According to DFT-r2SCAN, MoP4 in C2/c has a magnetic moment of 0.0 μ_B/atom.
At the PET-OMat-S+D3(BJ) (machine-learned potential) level, KMg3ZnPAs2 in Pmm2 shows a heat of formation of -0.5 eV/atom.
According to DFT-HSE06, antisite cadmium on the copper sublattice (Cd_Cu) in AlCdCuTe3 in No. 8 has a donor level (1+/0) above Ev of 1.49 eV and a donor level (1+/0) below Ec of 0.02 eV.
At the DFT-r2SCAN level, ordered SrCu2As1.5P0.5 in No. 115 shows a reflectivity at 450 nm of 37 %, a reflectivity at 550 nm of 26 %, a reflectivity at 633 nm of 35 % and a reflectivity at 650 nm of 37 %.
According to DFT-r2SCAN, Pd3ZnO7 in No. 148 (temperature: 300) has a highest principal lattice thermal conductivity (LTC) at 300 K from an r2SCAN phonon BTE calculation of 51.76 W/(m K), an average lattice thermal conductivity κL at 300 K without isotope scattering (Boltzmann transport equation, r2SCAN) of 38.87 W/(m K), a four-phonon contribution to the total scattering rate of heat-carrying phonons at 300 K (BTE, r2SCAN) of 6.0 %, a phonon mean-free-path at a normalised accumulated thermal conductivity of 0.5 at 300 K (Peierls–Boltzmann equation, r²SCAN) of 252.0 nm, a lattice contribution to the thermal conductivity along a at 300 K (Boltzmann transport, r2SCAN functional) of 51.76 W/(m K) and a b-axis κl at T = 300 K obtained by solving the BTE with the r²SCAN functional of 51.76 W/(m K).
At the DFT-r2SCAN level, Ag3La3As4 in No. 220 shows a calculated density of 7.29 g/cm3, a formation energy with respect to competing phases of 211 meV/atom and a cohesive energy (E_coh) of 4.10 eV/atom.
At the r2SCAN + spin-orbit coupling level, electrons in BaSrHf2O6 in I-42m shows a peak thermoelectric power factor per relaxation time at 300 K for a thermopower magnitude of 100 μV/K or more of 7.3 ×10¹⁰ W/(m K² s) and a peak thermoelectric power factor per relaxation time at 600 K for a thermopower magnitude of 100 μV/K or more of 27 ×10¹⁰ W/(m K² s).
At the DFT-r2SCAN level, Y2ZrIr2 in Immm shows a number of 4d electrons per yttrium atom in filled states of 2.0, a centroid of the occupied Y 4d PDOS (EF = 0) of -2.26 eV, a number of 4d electrons per zirconium atom in filled states of 3.1, a centroid of the occupied Zr 4d PDOS (EF = 0) of -2.28 eV, a number of 5d electrons per iridium atom in filled states of 8.0 and a centroid of the occupied Ir 5d PDOS (EF = 0) of -2.95 eV.